CrCdO$_2$ (R$\bar{3}$m) was studied in TM, where its DOS near E$_F$ (about ±0.2 eV) equals 0.382 states/eV per atom, its average Fermi velocity equals 3.434 10⁵ m/s, its spin polarisation of the electronic states near the Fermi level equals 65.14 % and its maximum local spin moment equals 2.558 μB.

Within r²SCAN, the (11$\bar{2}$) Cd$_3$NiCr$_8$S$_{16}$ surface (Cc) (remark: may be polar) is found to have a surface energy γ of 0.9 J m⁻².

A missing molybdenum atom in W$_2$MoSe$_6$ (P$\bar{6}$m2) was studied in r2SCAN+rVV10 with HSE06 band edges, where its (+1/0) donor level above the valence band equals 0.08 eV, its (+1/0) donor level below the conduction band equals 1.46 eV, its (0/−1) acceptor level above the valence band equals 0.39 eV, its (0/−1) acceptor level below the conduction band equals 1.14 eV, its (−1/−2) double acceptor level above the valence band equals 0.88 eV and its (−1/−2) double acceptor level below the conduction band equals 0.65 eV.

Within r²SCAN, the a-Y$_{0.6}$Ti$_{0.4}$O$_{1.7}$–1L MoS$_2$ interface (remark: a learned potential made the glass; this method failed its lab check) is found to have a density of the dielectric of 4.413 g/cc and an optical permittivity of the dielectric of 4.083.

Mg$_3$Rh$_2$Pt (Cmmm) was studied in r²SCAN, where its nearest-neighbour bond length d(Mg–Rh) equals 2.67 Å and its nearest-neighbour bond length d(Mg–Pt) equals 2.69 Å.

Within r2SCAN+rVV10 with HSE06 band edges, hydrogen at an interstitial site in LaPS$_4$ (I4$_1$/acd) (under the most favorable growth conditions for the defect) (remark: further charges may be stable) is found to have an energy of defect formation with the Fermi level at the gap centre of 1.35 eV.

Within r2SCAN+rVV10, the (103) dizirconium silicide surface (I4/mcm) is found to have a surface energy γ of 2.5 J m⁻².

Mg$_2$Ga$_2$Te$_2$S$_3$ (P$\bar{3}$m1) (temperature: 600, bands: hse06, carriers: holes, doping: 19) was studied in r2SCAN's bands fitted to HSE06's (without spin-orbit coupling), where its E$_g$ (HSE06) of the input bands equals 2.27 eV.

Within HSE, Fr$_2$AsOF$_5$ (I4mm) (-1.6% [110] uniaxial strain) is found to have a theoretical min. direct gap of 5.266 eV.

Within r2SCAN+U+rVV10, NiMnCl$_4$ (P2/m) is found to have a m*$_e$ (∥ layers) of 3.6 m₀, a conduction-band density-of-states effective mass of 12 m₀, a 300 K effective density of conduction-band states N$_C$ of 1e+21 cm^-3, an energy of the next same-spin conduction band above the lowest conduction band of 0.03 eV, a hole mass of 3.4 m₀ and an in-plane hole effective mass of 2.3 m₀.

quaternary Heusler FeCoRuSi was studied in r²SCAN, where its ΔE$_f$ equals -0.4 eV/atom.

Sr$_3$Sn$_4$Bi (I4/mcm) was studied in r²SCAN, where its electric field gradient V$_{zz}$ at Sn equals 5.69 ×10²¹ V/m², its Sn-site field-gradient asymmetry parameter equals 0.08, its electric field gradient V$_{zz}$ at Bi equals 7.78 ×10²¹ V/m², its Bi-site field-gradient asymmetry parameter equals 0.00, its magnitude of e²qQ/h at the Bi site equals 79.4 MHz and its highest pure quadrupole resonance frequency of bismuth equals 13.2 MHz.